Crystal	Symmetry	Theory	Result
K3ScV2O8	P-3m1	DFT (r2SCAN)	Bader partial charge averaged over K sites 0.86 e; Bader partial charge averaged over Sc sites 2.16 e; Bader partial charge averaged over V sites 2.24 e; Bader partial charge averaged over O sites -1.15 e
Ca1 F5 Y1	C2/c	DFT (r2SCAN)	Bader partial charge averaged over Ca sites 1.73 e; Bader partial charge averaged over Y sites 2.39 e; Bader partial charge averaged over F sites -0.82 e